DFT results

With TM, we obtain for V4ZnGeC2 (P-6m2) a calculated E_g of 0.00 eV.
Calculations on MgAg6Au (P4/mmm) with r2SCAN yield a 4d-projected local density of states at the Fermi level per eV per silver atom of 0.035 and a 5d-projected local density of states at the Fermi level per eV per gold atom of 0.065.
Calculations on La4GeTe2Se (P2/m) with r2SCAN+rVV10 yield a 5d-projected local density of states at the Fermi level per eV per lanthanum atom of 0.65, a 4f-projected local density of states at the Fermi level per eV per lanthanum atom of 0.10, a 4s-projected local density of states at the Fermi level per eV per germanium atom of 0.002, a 4p-projected local density of states at the Fermi level per eV per germanium atom of 0.12, a 5s-projected local density of states at the Fermi level per eV per tellurium atom of 0.002 and a 5p-projected local density of states at the Fermi level per eV per tellurium atom of 0.073.
Calculations on Pr replacing La (Pr(La)) in lanthanum copper oxysulfide (P4/nmm) (at the allowed chemical potentials that minimize its formation energy) with r2SCAN with HSE06 band edges yield a formation energy at the VBM for charge state 0 of 0.00 eV.
Calculations on Ca4Si3O9(OH)2 (Ama2) with r2SCAN yield an average net Bader charge per Ca atom of 1.63 e, an average net Bader charge per H atom of 0.59 e, an average net Bader charge per Si atom of 3.31 e and an average net Bader charge per O atom of -1.60 e.
With PBEsol, we obtain for CuInBi (P6_3mc) (fixed AuInBi cell) (remark: without LO-TO splitting) a highest-frequency Γ mode without LO–TO splitting of 131 cm^-1.
With r2SCAN, we obtain for Li2MgPd2Sn2 (R-3m) a mean atomic volume of 17.1 Å^3/atom.
With r2SCAN, we obtain for AmGeO (R-3m) a net magnetic moment μ of 0.00 μB/atom.
With r2SCAN+rVV10, we obtain for glassy SiO2-B2O3-P2O5 (28 mol% B2O3 and 11.9 mol% P2O5, balance SiO2) (remark: a learned potential made the glass) a mass density of 2.136 g cm⁻³, a modulus of elasticity in tension of 42.612 GPa, an average cation coordination of 3.638, a mean bond distance of 1.520 Å and a formation energy E_f of -2.660 eV/atom.
With r2SCAN, we obtain for Ca4Ir2Zn3 (C2/m) a 3d-projected local density of states at the Fermi level per eV per calcium atom of 0.37, a 5d-projected local density of states at the Fermi level per eV per iridium atom of 0.33 and a 3d-projected local density of states at the Fermi level per eV per zinc atom of 0.011.
Calculations on Sr3Nb2CS4 (P2/m) with r2SCAN yield a ρ of 4.31 g cm⁻³, an energy relative to competing phases of 92 meV atom⁻¹, an atomisation energy per atom of 5.54 eV/atom and a density of states at the Fermi energy of 0.17 per eV per atom.
With r2SCAN, we obtain for IrPd4Pt4 (I4/mmm) an optical absorption per unit volume of a small spherical particle in water between 400 and 700 nm of 11 μm²/μm³ and an optical absorption per unit volume of a small spherical particle in water between 700 and 1350 nm of 2.1 μm²/μm³.